[DFT-r2SCAN] La₂AgAuIn₂Ga₄ (C2): volume of the unit cell (20 atoms) = 443.6 Å³
[DFT-PBEsol] NiAs-type TiSb: volume of the unit cell (4 atoms) = 85.35 Å³
[DFT-r2SCAN] CsPb₃O₆ (C2/m): volume of the unit cell = 443.4 Å³, number of formula units Z = 2, volume per atom = 22.17 Å³
[DFT-PBEsol] K2Li4SbAs (Pmm2): volume of the unit cell = 199.7 Å³, number of formula units Z = 1
[DFT-r2SCAN] Sr₂Ni₂Sn₂N (C2/m): volume of the unit cell = 302.8 Å³, number of atoms in the cell = 14
[DFT-HSE06] TiAg₂ (P4/nmm): volume of the unit cell = 104.8 Å³, number of formula units Z = 2
[DFT-r2SCAN] Mn₃Al₄Cr₂O₁₂ (I4₁/amd): volume of the unit cell (Z = 4) = 846.7 Å³, volume per atom = 10.08 Å³
[r2SCAN+rVV10] SrO (Pm3̄m): volume of the unit cell = 29.46 Å³, number of atoms in the cell = 2
[DFT-r2SCAN] Tl₄TiO₄ (P2₁/m): volume of the unit cell = 1557 Å³, number of atoms in the cell = 72
[DFT-r2SCAN] AgPbCu2Pd3O8 (C2/m): volume of the unit cell (Z = 2) = 434.4 Å³
[MACE-MPA-0 (machine-learned potential)] Co₄NiPt₄Cu (Cm): volume of the unit cell (Z = 2) = 264.6 Å³, volume per atom = 13.23 Å³
[DFT-PBEsol] NbC (Immm): volume of the unit cell (Z = 2) = 44.01 Å³
[r2SCAN+rVV10] BaIn₂P₂ (R3̄m): volume of the unit cell (hexagonal axes) = 416.2 Å³, number of formula units Z = 3, volume per atom = 27.75 Å³
[DFT-r2SCAN] Ta₄GaAlC₂ (P6̄m2): volume of the unit cell (8 atoms) = 113.7 Å³, volume per atom = 14.21 Å³
[DFT-PBEsol] HgZnS₂ (P3m1): volume of the unit cell = 88.80 Å³, number of formula units Z = 1, volume per atom = 22.20 Å³
[DFT-r2SCAN] chalcopyrite BeGeP₂: volume of the unit cell = 280.2 Å³, number of formula units Z = 4
[PBEsol+D3(BJ)] stannite-type Cu₂CdSnS₄: volume of the unit cell = 323.2 Å³, number of atoms in the cell = 16, volume per atom = 20.20 Å³
[DFT-PBEsol] AgCNi3 (Pm-3m): volume of the unit cell = 54.03 Å³, number of formula units Z = 1
[OFR2] V3Ta2WC6 (P4mm): volume of the unit cell (12 atoms) = 120.5 Å³
[DFT-r2SCAN] Sn₄Si (P3): volume of the unit cell (70 atoms) = 2233 Å³, volume per atom = 31.90 Å³
[DFT-r2SCAN] Ca₄IrAlSi₂ (I4/mcm): volume of the unit cell (32 atoms) = 714.6 Å³, volume per atom = 22.33 Å³
[DFT-r2SCAN] Y₄As₂Se₃ (C2/m): volume of the unit cell (18 atoms) = 488.5 Å³
[DFT-PBEsol] Mo₂RuNiSi₂ (F4̄3m): volume of the unit cell (Z = 16) = 1442 Å³
[PET-MAD-S 1.6 (machine-learned potential)] Cs₂CdHgBr₆ (P3̄m1): volume of the unit cell = 355.3 Å³, number of atoms in the cell = 10